DFT results

When ScZr3C2Te2 in P3m1 is calculated with r2SCAN meta-GGA, the per-atom electron population of the occupied Sc(3d) states is 1.8, the per-atom electron population of the occupied Zr(4d) states is 3.0, the per-atom electron population of the occupied C(2p) states is 3.4, the occupied C 2p band center relative to the Fermi level is -2.91 eV, the per-atom electron population of the occupied Te(5s) states is 1.7 and the occupied Te 5s band center relative to the Fermi level is -12.15 eV.
We ran r2SCAN meta-GGA on Mn1 O6 Sc1 Tl2 in P1, #1 and found that its per-atom electron population of the occupied Sc(3d) states is 1.2, its scandium 3d band centre (filled states only, valence band top at zero) is -4.03 eV, its per-atom electron population of the occupied O(2p) states is 5.0 and its oxygen 2p band centre (filled states only, valence band top at zero) is -3.44 eV.
When Am1 Cr1 S3 in Pnma, #62 is calculated with r2SCAN meta-GGA, the per-atom electron population of the occupied Cr(3d) states is 4.7, the occupied Cr 3d band center relative to the Fermi level is -2.31 eV, the per-atom electron population of the occupied Am(6d) states is 1.9, the per-atom electron population of the occupied Am(5f) states is 6.5, the occupied Am 5f band center relative to the Fermi level is -0.68 eV and the per-atom electron population of the occupied S(3p) states is 4.5.
We ran r2SCAN meta-GGA on Sb1 Sc6 Sn2 in P-62m, #189 and found that its per-atom electron population of the occupied Sc(3d) states is 1.9, its occupied Sc 3d band center relative to the Fermi level is -1.56 eV, its per-atom electron population of the occupied Sn(5s) states is 1.4, its occupied Sn 5s band center relative to the Fermi level is -7.80 eV, its per-atom electron population of the occupied Sn(5p) states is 3.5 and its occupied Sn 5p band center relative to the Fermi level is -2.38 eV.